{"compound": "Fe2Ni3Pd4", "space_group": "C2/m", "method": "r2SCAN", "mean atomic volume [Å3/atom]": 13.0}